Q: What does MS2 give for stibnite antimony trisulfide (space group Pnma, no. 62)?
A: The G_iso is 16.1 GPa, the polycrystalline elastic modulus E is 39.6 GPa, the Poisson coefficient ν in the isotropic approximation is 0.227, the elastic tensor component C11 is 23.9 GPa, the elastic tensor component C12 is 13.2 GPa and the elastic tensor component C13 is 11.3 GPa.

Q: What does hybrid DFT (HSE06) give for ScLa₅O₉ (space group Cm, no. 8) (remark: doubtful: the cell and its end members may not have kept one structure)?
A: The mixing enthalpy with respect to C2/m Sc₂O₃ and C2/m La₂O₃ is 34.71 meV/atom.

Q: What does rVV10 give for SnHfO₄ (space group C2/m, no. 12)?
A: The softest optical mode frequency at q = 0 (negative if unstable) is 73.03 cm^-1.

Q: What does DFT (r2SCAN) give for Y2ZnGa2 (space group C2/m)?
A: The density of electronic states at εF is 0.39 per eV per atom.

Task: estimate the r2SCAN+SOC result for a neutral aluminum monovacancy in AlZr₆C₄ (space group P2₁/m, no. 11) (calculated in a cell of 44 atoms).
Answer: density of electronic states g(E) within roughly 0.4 eV on either side of the Fermi level 0.394 states/eV per atom

Q: What does r2SCAN + SOC give for holes in HgMg₂Se₃ (space group Cc, no. 9)?
A: The absolute Seebeck coefficient S(T = 300 K) at doping level N = 1e+18 cm⁻³ is 564 uV/K, the absolute Seebeck coefficient S(T = 300 K) at doping level N = 1e+19 cm⁻³ is 369 uV/K, the absolute Seebeck coefficient S(T = 300 K) at doping level N = 1e+20 cm⁻³ is 195 uV/K and the absolute Seebeck coefficient S(T = 300 K) at doping level N = 1e+21 cm⁻³ is 64 uV/K.

Q: What does r2SCAN+rVV10 give for CaSrSe₂ (space group P6₃/mmc, no. 194)?
A: The mean Bader atomic volume of strontium is 20.0 Å3, the mean Bader atomic volume of calcium is 13.9 Å3 and the mean Bader atomic volume of selenium is 39.1 Å3.

Task: estimate the DFT (r2SCAN) result for AmCuRa₂O₆ (space group I4/mmm, no. 139).
Answer: energy above the ground-state hull 0.0 meV/atom, cohesive energy (E_coh) 4.91 eV atom⁻¹, density 9.33 g/cc and formation energy with SOC -2.365 eV atom⁻¹

Q: What does DFT (r2SCAN) give for Ce₂LiHO₃ (space group Immm, no. 71)?
A: The elastic stiffness constant C44 is 97.3 GPa and the elastic stiffness constant C66 is 61.4 GPa.

Q: What does DFT (r2SCAN) give for Sn₅InCo₃ (space group P6/mmm, no. 191)?
A: The magnitude of the In quadrupole coupling constant is 26.4 MHz and the highest In NQR frequency is 4.25 MHz.

Task: estimate the DFT (r2SCAN) result for SnSc₆As₂Se₃ (space group C2/m, no. 12).
Answer: mean Bader atomic volume of scandium 11.6 Å3, mean Bader atomic volume of tin 34.7 Å3, mean Bader atomic volume of arsenic 30.6 Å3 and mean Bader atomic volume of selenium 30.4 Å3

Task: estimate the r2SCAN+rVV10 result for Si₂As₂O₇ (space group P1̄, no. 2).
Answer: electron effective mass along an axis tilted 4 degrees from [110] 0.94 m_e, electron effective mass along an axis tilted 4 degrees from [11̄0] 2.2 m_e and electron effective mass me* at 2° from the (001) normal 5.8 m_e

Q: What does r2SCAN+rVV10 with HSE06 band edges give for a thorium antisite on the copper site in ThCuTlSe₃ (space group Cmcm, no. 63)?
A: The emission FWHM at 300 K for electron capture in charge state +3 is 0.33 eV.

Task: estimate the DFT (r2SCAN) result for Am5Ta2O12 (space group C2/m).
Answer: total spin mag. moment incl. SO coupling 30.17 μB per formula unit

Q: What does r2SCAN+rVV10 give for Cu(001) on KCl(110) (rock salt structure)?
A: The interfacial distance is 2.62 Å.

Task: estimate the strained cells' stresses (r2SCAN+rVV10) result for Sn₅AlNa (space group P2₁, no. 4).
Answer: longitudinal modulus M passed to AMSET 71 GPa

Q: What does r2SCAN with HSE06 band edges give for zinc incorporated on the indium sublattice in CrVO4-type indium phosphate (space group Cmcm, no. 63) (in the growth limit that most favours this defect) (remark: further charges may be stable)?
A: The formation energy for EF in the middle of the band gap is 0.64 eV.

Q: What does DFT (r2SCAN) give for PdInF6 (space group P-1) (+2.4% uniaxial strain along [100]) (remark: doubtful: the average over energy may be far from the value at the Fermi level itself, and can even change the other way)?
A: The density of electronic states g(E) within roughly 0.2 eV on either side of the Fermi level is 0.582 states/eV per atom.

Q: What does DFT (r2SCAN) give for MoAg₂K₈S₈ (space group P2/c, no. 13)?
A: The density is 2.27 g/cc, the E_compound − E_competing phases is 65 meV/atom and the cohesive energy (E_coh) is 3.22 eV atom⁻¹.

Q: What does DFT (r2SCAN) give for GaRu₅Ta₄ (space group P4/mmm, no. 123)?
A: The imaginary dielectric function ε2 (interband only) at 0.5 eV is 71, the imaginary dielectric function ε2 (interband only) at 0.75 eV is 57, the imaginary dielectric function ε2 (interband only) at 1 eV is 27, the imaginary dielectric function ε2 (interband only) at 1.25 eV is 22, the imaginary dielectric function ε2 (interband only) at 1.5 eV is 21 and the imaginary dielectric function ε2 (interband only) at 2 eV is 22.

Q: What does DFT (r2SCAN) give for YZr2Cu6 (space group P6/mmm)?
A: The bulk modulus B is 111 GPa.

Q: What does DFT (r2SCAN) give for Sn₃TiO₈ (space group Immm, no. 71)?
A: The electron effective mass is 1.37 m_e.

Q: What does rVV10 give for Ge2SbTe2Se (space group Pm)?
A: The calculated band-gap energy is 0.00 eV.

Task: estimate the r2SCAN+rVV10 result for InAgBa₂Te₅ (space group Cmc2₁, no. 36).
Answer: calculated Eg^dir 0.55 eV and calculated energy gap including spin-orbit interaction 0.51 eV